formula, symmetry, theory, result
CoPO2Cl3, "P2_1/c, #14", r2SCAN+U+rVV10, E_exf 10.0 meV Å⁻²
Ni2IrGa3, "Cmmm, #65", DFT-r2SCAN, theoretical E_gap 0.00 eV
Ba2SrWO6, "I4/m, #87", DFT-HSE06, theoretical direct band gap 4.45 eV; theoretical band gap including spin-orbit coupling 4.38 eV; theoretical SOC-corrected minimum direct gap 4.43 eV
Sr3(SH)4S, "P-3m1, #164", r2SCAN+rVV10, mean atomic volume 22.7 Å³/atom